DFT results

With r2SCAN meta-GGA, we obtain for the (110) surface of luzonite AlGa<sub>3</sub>As<sub>4</sub> (Ga<sub>2</sub>As<sub>2</sub> termination above GaAlAs<sub>2</sub>, from the bulk band edges) a conduction band minimum below the vacuum level of 3.98 eV.
Calculations on TaSn<sub>2</sub>Pb<sub>4</sub>AsO<sub>13</sub> [Pc, monoclinic] with r2SCAN meta-GGA yield a κ<sub>L</sub> along a at room temperature (BTE, r2SCAN) of 1.23 W/m-K, a component of the lattice thermal conductivity tensor along b at room temperature (DFT-r2SCAN, BTE) of 1.18 W/m-K, a lattice thermal conductivity along [001] at room temperature obtained by solving the BTE with r2SCAN force constants of 1.19 W/m-K, a phonon MFP at 50% of cumulative κ<sub>L</sub> at room temperature from the Boltzmann transport equation with r2SCAN of 1.7 nm, a direction-averaged phonon thermal conductivity of the isotopically pure crystal at room temperature from the Boltzmann transport equation with r2SCAN of 1.20 W/m-K and a four-phonon scattering fraction for heat-carrying modes at room temperature from the Boltzmann transport equation with r2SCAN of 16.0 %.
Calculations on the 99Ru Mössbauer effect in Mn-Co-Ru compound Mn<sub>5</sub>Co<sub>4</sub>Ru [P4/mmm, tetragonal] with r2SCAN meta-GGA yield a δ(Ru) relative to metallic Ru of -0.01 mm/s, a Ru quadrupole coupling constant of -0.05 mm/s, a ruthenium electric field gradient (V<sub>zz</sub>) of -0.64 ×10²¹ V/m² and a η<sub>Q</sub>(Ru) of 0.00.
Calculations on GdLa<sub>3</sub>O<sub>4</sub>Br<sub>4</sub> [P4mm, tetragonal] with r2SCAN meta-GGA yield a m<sub>h</sub> (∥ ab) of 3.2 m_0 and a m*<sub>h</sub>,∥c of 2.9 m_0.
Calculations on the Ta-Ti-Mo compound TaTiMo<sub>2</sub> [Cmmm, orthorhombic] with GGA-PBEsol yield a lowest zone-centre optic mode frequency (negative when imaginary) of 78.01 cm-1, a λ<sub>ep</sub> of 0.737 and a 300 K electron mean free path of 4.272 nm.
With r2SCAN+rVV10 with HSE06 band edges, we obtain for tetragonal Mn<sub>3</sub>Ga (112) on top of tetragonal Ag<sub>4</sub>SiO<sub>4</sub> (110) (remark: this method failed a lab check: a barrier's change between two metals on one substrate) an E<sub>c</sub> − E<sub>F</sub> at the interface of 0.42 eV and an E<sub>F</sub> − E<sub>v</sub> at the interface of 1.37 eV.
With r2SCAN meta-GGA, we obtain for the aluminum tantalum oxide AlTaO<sub>4</sub> [I4<sub>1</sub>md, tetragonal] an incompressibility of 238 GPa.
Calculations on CrFeNi2 [I-4m2] with r2SCAN meta-GGA yield a net magnetization of 0.097 T and a spin polarization at the Fermi level of -53 %.
Calculations on Ti<sub>2</sub>S<sub>3</sub>Se [P-3m1, trigonal] with rVV10 yield an E<sub>f</sub> of -1.35 eV/atom.
Calculations on Ge<sub>2</sub>Si<sub>3</sub> [Cm, monoclinic] with HSE06 hybrid DFT yield a computed bandgap of 1.03 eV.
With r2SCAN meta-GGA, we obtain for ZnMgSi<sub>2</sub>P<sub>4</sub> [I-4, tetragonal] a stiffness matrix element C<sub>16</sub> of -0.8 GPa.
With r2SCAN meta-GGA, we obtain for aluminum on the gallium site (Al<sub>Ga</sub>) (site 1 of 3) in Ca-Ir-Pd-Ga compound Ca<sub>2</sub>IrPd<sub>3</sub>Ga<sub>4</sub> [C222, orthorhombic] (1 of 12 replaced) a unit cell dimension a of 5.979 Å, a b lattice parameter of 6.001 Å, a c lattice constant of 10.34 Å, a doped-site bond distance d<sub>avg</sub>, averaged over the 4 nearest neighbours of 2.516 Å and a relative change in mean atomic volume of -0.041 %.
With r2SCAN meta-GGA, we obtain for the barium thorium ruthenium oxide Ba<sub>2</sub>ThRuO<sub>6</sub> [C2/m, monoclinic] an energy above the convex hull of 46 meV per atom, a cohesive energy of 6.16 eV/atom, a calculated density of 7.52 g/cc and a ΔE<sub>f</sub> with SOC of -2.824 eV/atom.
With r2SCAN+rVV10 shifted to the HSE06 gap, we obtain for NdNaSeS [R3m, rhombohedral] a refractive index n (λ → ∞) of 2.33, an ε<sub>inf</sub> of 5.42, an index of refraction at 589 nm of 2.48, a birefringence in the long-wavelength limit of 0.130, a 589 nm birefringence of 0.170 and an Abbe value of 11.
Calculations on carbon on the arsenic site adjacent to carbon on the arsenic site (C<sub>As</sub>–C<sub>As</sub>) in zinc-blende BAs with r2SCAN meta-GGA yield a metastable E(0/-1) - E<sub>VBM</sub> of 0.26 eV and a metastable E(-1/-2) - E<sub>VBM</sub> of 0.11 eV.
Calculations on the Y-Co-Pd-Al compound Y<sub>2</sub>CoPdAl<sub>4</sub> [Amm2, orthorhombic] with r2SCAN meta-GGA yield a stiffness matrix element C<sub>11</sub> of 154 GPa, a stiffness matrix element C<sub>12</sub> of 86.2 GPa, a stiffness matrix element C<sub>13</sub> of 57.3 GPa, a stiffness matrix element C<sub>22</sub> of 174 GPa, a stiffness matrix element C<sub>23</sub> of 66.6 GPa and a stiffness matrix element C<sub>33</sub> of 123 GPa.